{"compound": "tetragonal Al₅PtMg", "space_group": "No. 123", "method": "r²SCAN", "wavelength (dip in reflectance) [nm]": 720, "reflectance (dip in reflectance) [%]": 71}
{"compound": "Zr4AgIn5", "space_group": "P4/mmm", "method": "r²SCAN", "wavelength (dip in reflectance) [nm]": 550, "reflectance (dip in reflectance) [%]": 49}
{"compound": "rhombohedral Ni₂CaSb", "space_group": "No. 166", "method": "r²SCAN", "wavelength (dip in reflectance) [nm]": 520, "reflectance (dip in reflectance) [%]": 39}
{"compound": "La2MgRh4Ga3", "space_group": "P-4m2", "method": "r²SCAN", "wavelength (dip in reflectance) [nm]": 650, "reflectance (dip in reflectance) [%]": 53}
{"compound": "TiGaAl2", "space_group": "P4/mmm", "method": "r²SCAN", "wavelength (dip in reflectance) [nm]": 650, "reflectance (dip in reflectance) [%]": 43}
{"compound": "trigonal ordered AgGa₀.₂₅Al₁.₇₅", "space_group": "No. 164", "method": "r²SCAN", "wavelength (dip in reflectance) [nm]": 430, "reflectance (dip in reflectance) [%]": 75}
{"compound": "tetragonal Al₂Ni₄TiHf", "space_group": "No. 123", "method": "r²SCAN", "wavelength (dip in reflectance) [nm]": 710, "reflectance (dip in reflectance) [%]": 35}
{"compound": "Ca2MgPd3Al4", "space_group": "P-4m2", "method": "r²SCAN", "wavelength (dip in reflectance) [nm]": 400, "reflectance (dip in reflectance) [%]": 33}
{"compound": "NaCd6F12", "space_group": "R-3", "method": "r²SCAN", "wavelength (dip in reflectance) [nm]": 550, "reflectance (dip in reflectance) [%]": 0.0}
{"compound": "inverse Heusler AlCoFe₂", "method": "r²SCAN", "wavelength (dip in reflectance) [nm]": 460, "reflectance (dip in reflectance) [%]": 51}
{"compound": "tetragonal CoMg₃Y₄", "space_group": "No. 123", "method": "r²SCAN", "wavelength (dip in reflectance) [nm]": 550, "reflectance (dip in reflectance) [%]": 48}
{"compound": "ScRh4ZnGa2", "space_group": "P4/mmm", "method": "r²SCAN", "wavelength (dip in reflectance) [nm]": 620, "reflectance (dip in reflectance) [%]": 48}
{"compound": "orthorhombic IrGe₂", "space_group": "No. 58", "method": "r²SCAN", "wavelength (dip in reflectance) [nm]": 650, "reflectance (dip in reflectance) [%]": 39}
{"compound": "rhombohedral AlInZn₂La₄", "space_group": "No. 166", "method": "r²SCAN", "wavelength (dip in reflectance) [nm]": 670, "reflectance (dip in reflectance) [%]": 58}
{"compound": "tetragonal Sn₂Sr₂AsP", "space_group": "No. 99", "method": "r2SCAN+rVV10", "wavelength (dip in reflectance) [nm]": 410, "reflectance (dip in reflectance) [%]": 29}
{"compound": "tetragonal GaZn₅", "space_group": "No. 123", "method": "r²SCAN", "wavelength (dip in reflectance) [nm]": 460, "reflectance (dip in reflectance) [%]": 83}